First-principles data

According to r2SCAN+rVV10, Ge₂TeI₂ in R3̄m has a volume of the unit cell (hexagonal axes) of 475.8 Å³, a number of atoms in the cell of 15 and a volume per atom of 31.72 Å³.
According to r²SCAN, Pt₅Zn₃ in Cmmm has a cell volume of 233.2 Å³ and a number of atoms in the cell of 16.
According to HSE06, Lu₂Mo₄O₁₅ in P2₁/c has a cell volume of 662.3 Å³, a number of atoms in the cell of 42 and a volume per atom of 15.77 Å³.
At the PBEsol level, SnGe3S4 in Pm shows a cell volume of 165.5 Å³, a number of formula units Z of 1 and a volume per atom of 20.68 Å³.
According to MACE-MPA-0 (machine-learned potential), CsNdS₂ in R3̄m has a volume of the conventional unit cell (hexagonal axes) of 381.2 Å³ and a number of formula units Z of 3.
At the PET-OMAD-S (machine-learned potential) level, calcium titanium trioxide (CaTiO₃) in R3̄ shows a conventional cell volume (hexagonal axes) of 357.4 Å³, a number of atoms in the cell of 30 and a volume per atom of 11.91 Å³.
According to r²SCAN, HoNiGa₄ in Cmcm has a cell volume V of 398.2 Å³ and a number of formula units Z of 4.
At the r2SCAN+U level, Ni₁₆CrSi₇O₃₂ in P4̄3m shows a volume of the conventional unit cell of 527.5 Å³, a number of formula units Z of 1 and a volume per atom of 9.420 Å³.
According to r2SCAN+D3(BJ), LaHF₂ in R3m has a volume of the unit cell (hexagonal axes, Z = 3) of 153.3 Å³.
According to HSE06+D3, Ag₃CuTeS in I4₁md has a unit cell volume of 973.4 Å³ and a number of atoms in the cell of 48.
According to r2SCAN+D3(BJ)+SOC, AlB2-type HfB2 in P6/mmm has a unit cell volume of 29.27 Å³ and a number of atoms in the cell of 3.
According to PBEsol, In₂AlGaSe₄ in C2 has a unit cell volume (16 atoms) of 398.8 Å³.
At the r²SCAN level, D023 MnPd₃ shows a unit cell volume of 237.8 Å³ and a number of formula units Z of 4.
According to PET-OMAD-S (machine-learned potential), PtAu in P4/mmm has a volume of the unit cell of 31.76 Å³, a number of formula units Z of 1 and a volume per atom of 15.88 Å³.
At the PBEsol level, YAg₂Al₂ in Fmmm shows a unit cell volume (20 atoms) of 391.5 Å³.
According to r2SCANh, hexagonal barium metatitanate in P6₃/mmc has a volume of the conventional unit cell (30 atoms) of 393.3 Å³.
According to PBEsol, Hg₂STe in P3m1 has a unit cell volume of 357.2 Å³ and a number of formula units Z of 3.
According to LDA, simple cubic Bi in Pm-3m has a unit cell volume (1 atom) of 32.79 Å³ and a volume per atom of 32.79 Å³.
At the r²SCAN level, Sc₂Ge in Pnma shows a cell volume V (Z = 4) of 242.2 Å³.
At the r²SCAN level, Sr7LaPt2 in R-3m shows a cell volume (hexagonal axes, 30 atoms) of 1367 Å³ and a volume per atom of 45.58 Å³.
At the r²SCAN level, Ca3Pd13 in Im-3m shows a cell volume (32 atoms) of 528.3 Å³.
According to r²SCAN, Li₂Cu₅AsCl in P4/nmm has a cell volume of 252.4 Å³ and a number of atoms in the cell of 18.
According to PBEsol, Nb2O5 in P2/m has a cell volume of 96.65 Å³, a number of formula units Z of 1 and a volume per atom of 13.81 Å³.
According to MACE-MPA-0 (machine-learned potential), CrMnS2 in Imm2 has a cell volume (Z = 4) of 258.1 Å³ and a volume per atom of 16.13 Å³.
At the r2SCAN+rVV10 level, Mn₂PdBi₂ in P2/m shows a volume of the unit cell of 1800 Å³ and a number of formula units Z of 16.
At the r²SCAN level, Mn₆SiBC₂ in C2/m shows a cell volume V (Z = 4) of 409.2 Å³.
According to r²SCAN, Hf₂GeN₄ in Imma has a volume of the conventional unit cell (28 atoms) of 341.2 Å³ and a volume per atom of 12.19 Å³.
According to PET-MAD-S 1.6 (machine-learned potential), Na2BeGeSe3S in P1 has a cell volume of 185.6 Å³ and a number of formula units Z of 1.
At the PBE level, Ta₄WVC₆ in P3m1 shows a cell volume V of 129.2 Å³ and a number of atoms in the cell of 12.
At the r2SCAN+rVV10 level, MoRe₁₆OsAs₄₂ in Cm shows a unit cell volume of 2024 Å³, a number of formula units Z of 2 and a volume per atom of 16.87 Å³.
At the HSE06 level, Ca₂VInAl₂S₈ in P4̄2m shows a unit cell volume (Z = 1) of 323.7 Å³.
At the SCAN level, cubic BaSnO3 in Pm-3m shows a cell volume V of 70.74 Å³ and a number of formula units Z of 1.